DFT results

Task: estimate the r2SCAN result for LaY₂O₄ (No. 63).
Answer: formation energy from the elements -3.56 eV per atom

Q: What does r2SCAN give for Rh₈SnGe₂ (No. 71)?
A: The number of electrons in occupied 4d states per Rh atom is 8.3, the occupied Rh 4d band center relative to the Fermi level is -2.61 eV, the number of electrons in occupied 5s states per Sn atom is 1.3, the occupied Sn 5s band center relative to the Fermi level is -8.69 eV, the number of electrons in occupied 5p states per Sn atom is 2.5 and the occupied Sn 5p band center relative to the Fermi level is -4.39 eV.

Q: What does r2SCAN give for MgPd₉Al₂ (No. 123)?
A: The unscreened Drude plasma energy is 4.98 eV, the lowest bare plasma energy over all polarisations is 4.74 eV, the Q_LSP (−ε′/ε″) at 633 nm is 0.14, the solar absorptance at zero transmittance is 35 %, the daylight transmission at 10 nm thickness is 18 % and the hyperbolic bandwidth is 0.00 eV.

Q: What does HSE06 give for ScRhCu2 (I4/mmm)?
A: The calculated E_g is 0.00 eV.

Q: What does r2SCAN give for Mo₅As₄ (No. 87)?
A: The Mo phonon band center is 192 cm⁻¹ and the As phonon band center is 203 cm⁻¹.

Q: What does r2SCAN+U give for BaLa2Cr2O7 (I4/mmm)?
A: The largest local spin moment inside an integration sphere is 2.36 Bohr magnetons.

Task: estimate the r2SCAN result for Ti₂Tl₃ (No. 43).
Answer: volume 21.5 A^3/atom

Q: What does r2SCAN+rVV10 give for melt-quenched amorphous CaSiOx (Ca:Si = 50:50) (remark: a learned potential made the glass)?
A: The specific mass is 2.82 g cm⁻³.